Mg3NbRh4 (I4/mmm, tetragonal)
functional: r2SCAN meta-GGA
energy above the convex hull: 0.0 meV/atom
cohesive energy (E_coh): 4.78 eV per atom
DOS at EF: 0.29 per eV per atom
bare Sommerfeld coefficient: 5.44 mJ/(mol K²)
crystallographic density Dx: 8.01 g/cm^3

Ti2GeSi3 (Pmmn, orthorhombic)
functional: r2SCAN meta-GGA
S_vib(50 K): 4.2 J/(mol K)
S_vib(100 K): 25.8 J/(mol K)
S_vib(200 K): 84.0 J/(mol K)
S_vib(298 K): 132.6 J/(mol K)
S_vib(600 K): 229.2 J/(mol K)
S_vib(1000 K): 304.2 J/(mol K)

ZrMoSi(001) surface (Pnma, orthorhombic), film 4.1 angstroms in thickness
functional: PBEsol+DMFT
Sommerfeld constant: 8.814 mJ/(mol K²)

CuAl2-type FeSn2
functional: PBEsol+DMFT
Sommerfeld constant: 47.13 mJ/(mol K²)

TiAl3-type VPd3
functional: PBEsol+DMFT
remark: not the ground state
Sommerfeld constant: 14.244 mJ/(mol K²)

Zr2NiAl (Pmm2)
functional: PBEsol+DMFT
Sommerfeld constant: 12.396 mJ/(mol K²)

Ca5P8 (C2/m, monoclinic)
functional: r2SCAN meta-GGA
300 K volume: 22.80 Å³/atom
crystal density (300 K): 2.51 g/cm^3
static-lattice bulk modulus: 56 GPa
bulk modulus at 0 K: 55 GPa
bulk modulus at 300 K: 53 GPa
heat capacity Cp at 300 K: 291 J/(mol K)

SrAg2Ga6 (Immm, orthorhombic)
functional: r2SCAN meta-GGA
energy above the convex hull: 100 meV/atom
cohesive energy (E_coh): 2.90 eV per atom
DOS at EF: 0.32 per eV per atom
bare Sommerfeld coefficient: 6.84 mJ/(mol K²)
crystallographic density Dx: 6.45 g/cm^3

BSi2Sb (I-42d, tetragonal)
functional: r2SCAN meta-GGA
lowest optical-branch frequency at the BZ center (negative for an imaginary mode): 116.5 cm^-1
mean linear thermal expansivity at 300 K: 3.997 ×10⁻⁶ K⁻¹
Grüneisen parameter at 300 K: 0.673
Cp at 300 K: 77.80 J/(mol K)
entropy (298.15 K): 80.72 J/(mol K)

Fe2HfAl (Fm-3m)
functional: r2SCAN meta-GGA
energy above the convex hull: 156 meV/atom
cohesive energy (E_coh): 4.99 eV per atom
DOS at EF: 0.90 per eV per atom
bare Sommerfeld coefficient: 8.52 mJ/(mol K²)
crystallographic density Dx: 9.16 g/cm^3
formation energy E_f calculated with spin–orbit coupling (SOC): -0.178 eV per atom

NiPtCuIn (F-43m)
functional: r2SCAN meta-GGA
energy above the convex hull: 119 meV/atom
cohesive energy (E_coh): 4.35 eV per atom
DOS at EF: 0.45 per eV per atom
bare Sommerfeld coefficient: 4.20 mJ/(mol K²)
crystallographic density Dx: 12.67 g/cm^3
formation energy E_f calculated with spin–orbit coupling (SOC): -0.183 eV per atom

MnPt4 (I4/m)
functional: r2SCAN meta-GGA
S_vib(50 K): 25.5 J/(mol K)
S_vib(100 K): 76.5 J/(mol K)
S_vib(200 K): 150.5 J/(mol K)
S_vib(298 K): 198.0 J/(mol K)
S_vib(600 K): 283.5 J/(mol K)
S_vib(1000 K): 347.0 J/(mol K)